Calculated properties

crystal  space group  system  functional  result
trigonal Ni<sub>8</sub>Te<sub>3</sub>  P-3m1, no. 164  -  r²SCAN+rVV10  density 8.57 g/cm³; cohesive energy 4.26 eV/atom; states at Fermi level 0.691 per eV per atom
hexagonal Ga<sub>2</sub>La  P6/mmm, no. 191  -  DFT-PBEsol  net moment 0.0 μB/atom
cubic Ni<sub>3</sub>LiH<sub>4</sub>  Pm-3m, no. 221  -  DFT-PBE  bulk modulus 153 GPa
tetragonal Pd<sub>2</sub>PbAs<sub>2</sub>  P4/nmm, no. 129  neutral lead-on-palladium antisite defect (5-fold site), 30-atom supercell  DFT-PBE  density of states within about 0.4 eV of the Fermi level 0.419 states/eV per atom